DFT results

PET-OMat-S (machine-learned potential) gives spinel mercury thiochromite a cell volume (Z = 8) of 1105 Å³.
r²SCAN+SOC predicts that BaCuAlSi2 in I-4m2 has a unit cell volume of 198.5 Å³, a number of formula units Z of 2 and a volume per atom of 19.85 Å³.
DFT (r2SCAN) gives tetragonal CuHfGeAs in P4/nmm a unit cell volume (8 atoms) of 130.8 Å³.
DFT (LDA) gives ZrVF6 in Fm-3m a volume of the unit cell of 507.1 Å³ and a number of formula units Z of 4.
DFT (r2SCAN) gives trigonal Ni2PdCo in P3m1 a cell volume of 47.62 Å³ and a number of formula units Z of 1.
r²SCAN+U gives HfTi2O5 in P63/mmc a cell volume of 197.0 Å³ and a number of formula units Z of 2.
DFT (LDA) predicts that rhombohedral Zn2Cd2CaTe5 in R3m has a unit cell volume (hexagonal axes) of 969.0 Å³ and a number of atoms in the cell of 30.
HSE12s+SOC gives rhombohedral AlPt3Sc2 in R-3m a conventional cell volume (hexagonal axes) of 301.4 Å³, a number of atoms in the cell of 18 and a volume per atom of 16.74 Å³.
hybrid DFT (HSE06) gives cubic IrNbTaV in F-43m a unit cell volume of 246.4 Å³, a number of atoms in the cell of 16 and a volume per atom of 15.40 Å³.
DFT (r2SCAN) predicts that tetragonal AlInP2 in P-4m2 has a conventional cell volume of 91.86 Å³, a number of formula units Z of 1 and a volume per atom of 22.96 Å³.
DFT (r2SCAN) predicts that orthorhombic RhLiNa2H4 in Cmcm has a cell volume V of 385.0 Å³ and a number of atoms in the cell of 32.
DFT (LDA) gives rock-salt BaO in Fm-3m a unit cell volume of 163.2 Å³, a number of formula units Z of 4 and a volume per atom of 20.40 Å³.
DFT (r2SCAN) predicts that hexagonal AgPd5Mg3 in P6_3/mcm has a volume of the conventional unit cell of 283.0 Å³ and a number of atoms in the cell of 18.
PET-OMat-S+D3(BJ) (machine-learned potential) predicts that monoclinic Rb2Sn2SbBi in Cm has a cell volume V (12 atoms) of 469.8 Å³.
DFT (r2SCAN) gives cubic Cr16V3Ti5 in P-43m a unit cell volume (24 atoms) of 307.3 Å³.
HSE06+D3 predicts that LiCaCl3 in Cmc21 has a unit cell volume of 449.5 Å³ and a number of atoms in the cell of 20.